Simulation summary

formula; space group; case; method; remark; result; observed
tetragonal BeSTe4Zn4; I-4; -; DFT-r2SCAN; -; "D_calc 5.330 g/cm3; mean nearest-neighbour distance 2.404 angstrom; cell length a 9.280 angstrom; cell parameter along the c axis 5.882 angstrom; Be-site bond length averaged over the 4 nearest neighbours 2.447 angstrom"; -
orthorhombic Cu2Ge; Pnma; -; DFT-r2SCAN; -; "D_calc 8.36 g/cm3; energy relative to competing phases 117 meV per atom; cohesive energy per atom 3.77 eV per atom; density of states at the Fermi energy 0.29 per eV per atom"; -
PtSi2O6; C2/c; -; DFT-r2SCAN; -; "D_calc 5.64 g/cm3; energy relative to competing phases 130 meV per atom; cohesive energy per atom 5.65 eV per atom"; -
triclinic B6Be2O11; P-1; -; DFT-PBEsol; -; "D_calc 3.18 g/cm3; energy relative to competing phases 27 meV per atom"; -
orthorhombic CuK2P; Cmcm; -; DFT-r2SCAN; -; "D_calc 2.76 g/cm3; energy relative to competing phases -28 meV per atom; cohesive energy per atom 2.68 eV per atom"; -
tetragonal Na2O4U; P4/mmm; -; r²SCAN+rVV10; -; "D_calc 4.88 g/cm3; energy relative to competing phases 100 meV per atom; cohesive energy per atom 5.54 eV per atom"; Na2O4U (phase not stated): density 5.51 g/cm³
LaTiVO6; P-1; no spin; DFT-r2SCAN; -; "D_calc 4.38 g/cm3; cohesive energy per atom 6.64 eV per atom"; -
monoclinic Cr2IrSe5; Pm; -; r²SCAN+rVV10; -; "D_calc 7.33 g/cm3; energy relative to competing phases 57 meV per atom; cohesive energy per atom 4.19 eV per atom; density of states at the Fermi energy 0.21 per eV per atom"; -
InSb-IV; Cmcm; -; r²SCAN+rVV10; -; D_calc 7.03 g/cm3; InSb (zincblende, F-43m): density 5780 kg/m³ (298 K)
FeRhO2(SO4); P21/m; -; r²SCAN+U+rVV10; -; "D_calc 4.95 g/cm3; energy relative to competing phases 65 meV per atom; density of states at the Fermi energy 0.13 per eV per atom"; -
triclinic AgBa12Lu22O48Sc; P1; -; DFT-r2SCAN; -; "D_calc 8.51 g/cm3; energy relative to competing phases 60 meV per atom; cohesive energy per atom 6.55 eV per atom"; -
amorphous Ta0.73Zr0.27O2.365; -; -; r²SCAN+rVV10; a learned potential made the glass; "material density 7.208 g/cm3; elastic modulus (E) 100 GPa; ⟨CN_cation⟩ 5.87; average distance between bonded atoms 2.011 angstrom; energy of formation from the elements -3.18 eV per atom"; -
rhombohedral B3Ba3O9V; R-3; -; r²SCAN+U; -; D_calc 4.98 g/cm3; -
hexagonal CrSn4Ti; P6222; -; DFT-r2SCAN; -; "D_calc 7.27 g/cm3; cohesive energy per atom 3.54 eV per atom; density of states at the Fermi energy 0.585 per eV per atom"; -
rhombohedral CrSiTe3; R-3; -; r²SCAN+rVV10; -; "D_calc 5.48 g/cm3; energy relative to competing phases -51 meV per atom; cohesive energy per atom 3.52 eV per atom"; density 5.621 g/cm³ (hexagonal, calculated from X-ray cell)
AgMnInS3; P1; -; DFT-PBEsol; -; "D_calc 4.617 g/cm3; mean nearest-neighbour distance 2.384 angstrom; cell length a 3.963 angstrom; lattice parameter b 5.659 angstrom; cell parameter along the c axis 6.902 angstrom; S-site bond length averaged over the 4 nearest neighbours 2.445 angstrom"; -